DFT results

Task: estimate the r²SCAN result for Pd$_2$LuSi (Pnma).
Answer: states at the Fermi level per eV per atom of its element (Lu 5d) 0.39, states at the Fermi level per eV per atom of its element (Lu 4f) 0.001, states at the Fermi level per eV per atom of its element (Pd 4d) 0.14 and states at the Fermi level per eV per atom of its element (Si 3p) 0.31

Task: estimate the r²SCAN result for RhMg$_{16}$La$_2$ (R3m).
Answer: states at the Fermi level per eV per atom of its element (La 5d) 1.56, states at the Fermi level per eV per atom of its element (La 4f) 0.11 and states at the Fermi level per eV per atom of its element (Rh 4d) 0.56

Task: estimate the r²SCAN result for ZnCuIr (C2/m).
Answer: states at the Fermi level per eV per atom of its element (Ir 5d) 0.67, states at the Fermi level per eV per atom of its element (Cu 3d) 0.11 and states at the Fermi level per eV per atom of its element (Zn 3d) 0.012

Task: estimate the r²SCAN result for TiTaMnRu (F-43m).
Answer: states at the Fermi level per eV per atom of its element (Ti 3d) 0.23, states at the Fermi level per eV per atom of its element (Ta 5d) 0.15, states at the Fermi level per eV per atom of its element (Mn 3d) 0.25 and states at the Fermi level per eV per atom of its element (Ru 4d) 0.089

Q: What does r²SCAN give for Sn$_3$Ru$_2$CoSc$_3$ (P-62m)?
A: The states at the Fermi level per eV per atom of its element (Sc 3d) is 0.59, the states at the Fermi level per eV per atom of its element (Co 3d) is 0.55, the states at the Fermi level per eV per atom of its element (Ru 4d) is 0.69, the states at the Fermi level per eV per atom of its element (Sn 5s) is 0.016 and the states at the Fermi level per eV per atom of its element (Sn 5p) is 0.34.

Q: What does r²SCAN give for ThGeSe (I4/mmm)?
A: The states at the Fermi level per eV per atom of its element (Th 6d) is 0.14, the states at the Fermi level per eV per atom of its element (Th 5f) is 0.11, the states at the Fermi level per eV per atom of its element (Ge 4s) is 0.029, the states at the Fermi level per eV per atom of its element (Ge 4p) is 0.17 and the states at the Fermi level per eV per atom of its element (Se 4p) is 0.025.

Q: What does r²SCAN+U give for VFeEu$_2$O$_6$ (P2$_1$/c)?
A: The states at the Fermi level per eV per atom of its element (Eu 5d) is 0.033, the states at the Fermi level per eV per atom of its element (Eu 4f) is 4.09, the states at the Fermi level per eV per atom of its element (Fe 3d) is 0.23, the states at the Fermi level per eV per atom of its element (V 3d) is 0.52 and the states at the Fermi level per eV per atom of its element (O 2p) is 0.096.

Q: What does r²SCAN give for Pd$_2$Mg$_5$ (Ibam)?
A: The states at the Fermi level per eV per atom of its element (Pd 4d) is 0.10.

Q: What does r²SCAN give for La2Pd3Ge5 (Ibam)?
A: The states at the Fermi level per eV per atom of its element (La 5d) is 0.35, the states at the Fermi level per eV per atom of its element (La 4f) is 0.11, the states at the Fermi level per eV per atom of its element (Pd 4d) is 0.26, the states at the Fermi level per eV per atom of its element (Ge 4s) is 0.067 and the states at the Fermi level per eV per atom of its element (Ge 4p) is 0.28.

Q: What does r²SCAN give for NpPtCsO$_6$ (Imma)?
A: The states at the Fermi level per eV per atom of its element (Pt 5d) is 0.34, the states at the Fermi level per eV per atom of its element (Np 6d) is 0.006, the states at the Fermi level per eV per atom of its element (Np 5f) is 4.68 and the states at the Fermi level per eV per atom of its element (O 2p) is 0.097.

Q: What does r²SCAN give for GaCuPdLa (R3m)?
A: The states at the Fermi level per eV per atom of its element (La 5d) is 0.88, the states at the Fermi level per eV per atom of its element (La 4f) is 0.096, the states at the Fermi level per eV per atom of its element (Pd 4d) is 0.26, the states at the Fermi level per eV per atom of its element (Cu 3d) is 0.15, the states at the Fermi level per eV per atom of its element (Ga 4s) is 0.034 and the states at the Fermi level per eV per atom of its element (Ga 4p) is 0.80.

Task: estimate the r²SCAN result for V$_2$TaB$_4$ (Immm).
Answer: states at the Fermi level per eV per atom of its element (Ta 5d) 0.41, states at the Fermi level per eV per atom of its element (V 3d) 0.94 and states at the Fermi level per eV per atom of its element (B 2p) 0.065